DD-RSH-CAM predicts that K4Pd2SO5 (Cm) has a calculated energy band gap of 2.77 eV.
HSE predicts that PdOsSc₂ (#123) (using the Sc₂OsNi cell parameters) has a calculated energy band gap of 0.00 eV.
PBEsol+SOC predicts that Y₃Al₉N₂ (#164) has a calculated energy band gap of 0.00 eV.
GAM predicts that the (11-20) surface of BaCaAg2Zn2 (P-3m1) (7.0 Å film) has a calculated energy band gap of 0.00 eV.
HSEsol+SOC predicts that a (110)-oriented surface of PbNiTh (#216) (7.0-Å-thick slab) has a calculated energy band gap of 0.00 eV.
PBEsol+SOC gives B2 InRh (+1% axial strain in the [111] direction) a calculated energy band gap of 0.00 eV.
r²SCAN predicts that NaGd2CuS4 (Cmcm) has a calculated energy band gap of 1.19 eV.
r²SCAN+rVV10 gives HfGaF₇ (#14) a calculated energy band gap of 7.44 eV.